First-principles data

Crystal	Space group	Case	Method	Result
VF4	No. 55	-	r2SCAN+U+rVV10	effective density of valence states at 300 K 2.3e+21 per cm³; distance to the next valence band of its spin 0.00 eV; distance to the valence top of the other spin 1.99 eV
Ca2CdAs2	No. 36	calculated at 600 K	r2SCAN+rVV10	lattice thermal conductivity 1.1 W/(m K); isotopically pure lattice thermal conductivity 1.1 W/(m K); lattice thermal conductivity in 100 nm grains 0.87 W/(m K); lattice thermal diffusivity 0.65 mm²/s; isochoric heat capacity 1.63 MJ/(m³ K); heat capacity weighted anharmonic linewidth percent of frequency 4.9
Cs7Fe4S8	No. 9	-	r2SCAN+rVV10	shear modulus 8.3 GPa; Young's modulus 22.1 GPa; Poisson ratio 0.33; density 3.97 g/cm³; hydrostatic bulk modulus 22.1 GPa; universal anisotropy index 1.6
Mn6FeRu	No. 65	-	r2SCAN+SOC	spin magnetisation 1.03 T